According to PET-OMAD-S (machine-learned potential), TaN (space group P6$_{3}$/mmc, #194) (constrained to the MoN lattice) (remark: without LO-TO splitting) has a highest-frequency Γ mode without LO–TO splitting of 687 cm-1.